First-principles data

## matlockite-type SrClF [P4/nmm]
revTPSS results
unit cell volume: 119.1 Å³
number of atoms in the cell: 6